Simulation summary

## V3Mn2Al (P4/mmm)
PET-OMat-S (machine-learned potential) results
cell volume (Z = 1): 76.09 Å³

## MnYF6 (#15)
r2SCAN+U results
unit cell volume (Z = 4): 420.2 Å³

## TiBiO3 (#160)
PET-OMat-S (machine-learned potential) results
volume of the unit cell (hexagonal axes): 194.3 Å³
number of formula units Z: 3

## SnCdSTe (#160)
PBEsol results
unit-cell volume (hexagonal axes): 359.4 Å³
number of atoms in the cell: 12
volume per atom: 29.95 Å³

## PtPdNb3Ta3 (#146)
PBEsol results
unit cell volume (hexagonal axes, 24 atoms): 405.1 Å³

## Zn5S4Te (#160)
PBEsol+D3(BJ) results
conventional cell volume (hexagonal axes): 619.7 Å³
number of formula units Z: 3

## PdHgF4 (#14)
r2SCAN results
unit-cell volume: 167.2 Å³
number of formula units Z: 2

## strontium hexafluorogermanate (#225)
r2SCAN results
unit-cell volume (32 atoms): 597.0 Å³

## beta-trisilicon tetranitride (#176)
LDA results
unit-cell volume: 144.2 Å³
number of atoms in the cell: 14
volume per atom: 10.30 Å³

## Pd2Ti (#139)
r2SCAN results
volume of the unit cell (6 atoms): 91.37 Å³
volume per atom: 15.23 Å³

## CNSBr (P21)
r2SCAN+D4 results
volume of the conventional unit cell (Z = 2): 184.8 Å³

## IrNaSe2 (#166)
HSE06 results
volume of the conventional unit cell (hexagonal axes, 12 atoms): 246.0 Å³